Simulation summary

| Crystal | Symmetry | Method | Shear modulus (Hill average) [GPa] | Young's modulus (Hill average) [GPa] | Elastic constant C11 [GPa] | Elastic constant C12 [GPa] | Elastic constant C13 [GPa] | Elastic constant C33 [GPa] |
|---|---|---|---|---|---|---|---|---|
| MnBeZn2S4 | I-42m, tetragonal | PET-OMat-S (machine-learned potential) | 33.01 | 85.71 | 101.7 | 57.95 | 55.99 | 94.41 |